{"formula": "Cd2ZnO3", "sg": "Imm2", "case": "Zn vacancy", "xc": "hybrid DFT (HSE06)", "remark": "further charges may be stable", "ε(2+/0) − E_v [eV]": 0.60, "E_c − ε(2+/0) [eV]": 0.66, "ε(0/2−) − E_v [eV]": 1.25, "E_c − ε(0/2−) [eV]": 0.01}